First-principles data

## RbPSe3 [P3121, No. 152]
r2SCAN+rVV10 results
elastic constant (C11): 30.9 GPa
elastic constant (C12): 11.5 GPa
elastic constant (C13): 5.9 GPa
elastic constant (C33): 50.8 GPa
elastic constant (C44): 3.6 GPa
elastic constant (C14): 0.1 GPa

## arsenic selenide [P-1, No. 2], holes in the valence band
r2SCAN with spin–orbit coupling results
highest power factor over relaxation time (300 K): 5.0 ×10¹⁰ W/(m K² s)
highest power factor over relaxation time (600 K): 11 ×10¹⁰ W/(m K² s)
highest power factor over relaxation time (900 K): 14 ×10¹⁰ W/(m K² s)

## Li4CrWPo2O12 [P1]
DFT (r2SCAN) results
electrons per atom (filled shells, Cr 3d): 3.9
band centre from the valence band top (filled shells, Cr 3d): -4.51 eV
electrons per atom (filled shells, W 5d): 3.1
band centre from the valence band top (filled shells, W 5d): -4.25 eV
electrons per atom (filled shells, Po 6p): 1.7
band centre from the valence band top (filled shells, Po 6p): -4.14 eV

## V2(PO4)3 [P-1, No. 2]
r2SCAN+U shifted to the HSE06 gap results
computed onset above band gap: 0.02 eV
onset of direct absorption at 10 per μm: 2.39 eV
direct absorption at 589 nm: 3.9 per μm
efficiency of an ideal solar cell 0.5 μm thick by direct absorption: 19.9 %